Simulation summary

r2SCAN run on Mn2Pd4InSn intermetallic in R-3m finished: magnetization = 0.79 T, spin polarization at the Fermi level = -8 %
r2SCAN run on yttrium manganese germanide YMnGe3 in P63/mmc finished: magnetization = 0.38 T, spin polarization at the Fermi level = 41 %
r2SCAN+U run on potassium sodium chromium fluoride KNa2CrF6 in P21/c finished: magnetization = 0.25 T
r2SCAN run on LaYIn4 intermetallic in Imm2 finished: magnetization = 0.036 T, spin polarization at the Fermi level = -9 %
r2SCAN+U run on titanium niobium oxide Ti3NbO8 in P2/m finished: magnetization = 0.047 T, spin polarization at the Fermi level = 77 %
r2SCAN run on silver rhodium fluoride Ag2RhF6 in P42/mnm finished: magnetization = 0.087 T, spin polarization at the Fermi level = -100 %
r2SCAN+U run on Cu3GeO4 in I-42m finished: magnetization = 0.12 T, spin polarization at the Fermi level = -100 %
r2SCAN run on Fe5Pt3 intermetallic in C2/m finished: magnetization = 1.77 T, spin polarization at the Fermi level = -69 %
r2SCAN run on barium niobium oxide Ba3NbO6 in P1 finished: magnetization = 0.067 T
r2SCAN+U run on chromium titanium niobium oxide Cr3Ti3Nb2O16 in P1 finished: magnetization = 0.34 T
r2SCAN+U run on thallium plutonium bromide TlPu3Br8 in R-3m finished: magnetization = 0.38 T, spin polarization at the Fermi level = 100 %
r2SCAN+U run on rubidium potassium neptunium bromide RbK2NpBr6 in P21/c finished: magnetization = 0.12 T
r2SCAN run on Ni3Ir in R-3m finished: magnetization = 0.71 T, spin polarization at the Fermi level = -57 %
r2SCAN+rVV10 run on cesium bismuth copper bromide CsBiCuBr6 in P1 finished: magnetization = 0.039 T
r2SCAN run on HfCrSi2 in Pbam finished: magnetization = 0.039 T, spin polarization at the Fermi level = 4 %
r2SCAN+U run on Cu2O9P3 in C2/m finished: magnetization = 0.069 T, spin polarization at the Fermi level = -100 %